Calculated properties

MgSn2Se4 (C2) was studied in r2SCAN+rVV10, where its polar well depth upper bound equals -4.9 meV/atom and its non-polar reference's energy above the crystal equals -4.9 meV/atom.
Within r2SCAN+rVV10, Ca2MgBiSb (Cmc21) is found to have a polar well depth upper bound of 40.4 meV/atom and a non-polar reference's energy above the crystal of 40.4 meV/atom.
Ge5Te4S (Imm2) was studied in r2SCAN+rVV10, where its polar well depth upper bound equals 31.1 meV/atom and its non-polar reference's energy above the crystal equals 31.1 meV/atom.